DFT results

According to PBEsol, SnSeO (#144) has a conventional cell volume of 220.3 Å³ and a number of formula units Z of 3.

According to r2SCAN, CaPdSnGe (#160) has a conventional cell volume (hexagonal axes) of 283.4 Å³ and a number of atoms in the cell of 12.

At the EAM (force field) level, D024 ZrPt3 (P63/mmc) shows a conventional cell volume (Z = 4) of 280.1 Å³.

According to r2SCAN, NaBTiO4 (#82) has a conventional cell volume of 176.4 Å³, a number of formula units Z of 2 and a volume per atom of 12.60 Å³.

According to r2SCAN+D4, CsGdHgSe3 (#63) has a conventional cell volume (24 atoms) of 762.0 Å³ and a volume per atom of 31.75 Å³.

At the HSEsol level, Cr4Ti5GeO18 (#2) shows a conventional cell volume (28 atoms) of 275.5 Å³.

At the r2SCAN level, SrLaFe2N3 (#5) shows a conventional cell volume of 467.9 Å³ and a number of atoms in the cell of 28.

At the PBEsol level, Y2Co3RhB4C2 (#21) shows a conventional cell volume of 259.8 Å³, a number of atoms in the cell of 24 and a volume per atom of 10.82 Å³.

At the PET-MAD-S 1.6 (machine-learned potential) level, AuAlAsI (#160) shows a conventional cell volume (hexagonal axes) of 331.4 Å³ and a number of formula units Z of 3.

At the r2SCAN level, ZrVZn (#51) shows a conventional cell volume of 401.5 Å³ and a number of formula units Z of 8.

According to r2SCAN, SrFeO2F (#74) has a conventional cell volume (20 atoms) of 246.0 Å³.

At the rev-vdW-DF2 level, Sr2Zn2In2Cd3Ga (C2) shows a conventional cell volume (20 atoms) of 499.9 Å³ and a volume per atom of 25.00 Å³.

According to MACE-MPA-0 (machine-learned potential), ZrMo5Ge2 (#115) has a conventional cell volume of 128.9 Å³, a number of atoms in the cell of 8 and a volume per atom of 16.11 Å³.

At the r2SCAN level, CuZnS4 (#14) shows a conventional cell volume of 202.0 Å³, a number of atoms in the cell of 12 and a volume per atom of 16.83 Å³.

According to r2SCAN, NbVO5 (#31) has a conventional cell volume of 183.6 Å³ and a number of atoms in the cell of 14.

At the SevenNet-0 (machine-learned potential) level, Ta2V4AsP5 (#8) shows a conventional cell volume of 350.8 Å³ and a number of formula units Z of 2.

According to HSE06, Mg2SiSe4 (P-3m1) has a conventional cell volume of 326.2 Å³ and a number of formula units Z of 2.

At the PET-OMat-S (machine-learned potential) level, CsCl-type ZnRh shows a conventional cell volume of 27.62 Å³ and a number of atoms in the cell of 2.

At the PBE level, LaAuGe (#186) shows a conventional cell volume of 144.3 Å³, a number of atoms in the cell of 6 and a volume per atom of 24.06 Å³.

At the HSEsol level, Mg2CdZn2Te5 (#119) shows a conventional cell volume of 623.0 Å³ and a number of atoms in the cell of 20.

At the PBE+D3(BJ) level, TaCl4 (tantalum tetrachloride) (#12) shows a conventional cell volume of 483.4 Å³ and a number of formula units Z of 4.

At the r2SCAN level, TaAu7 (#229) shows a conventional cell volume (Z = 2) of 281.4 Å³.

At the LDA level, Ga5P3Se3 (#25) shows a conventional cell volume (Z = 1) of 238.7 Å³.

According to HSE06, Au6Ag (#123) has a conventional cell volume (Z = 1) of 132.7 Å³.